Simulation summary

monoclinic CaRh5In4 (C2/m); DFT-PBEsol; magnetic moment: 0.0 Bohr magnetons per atom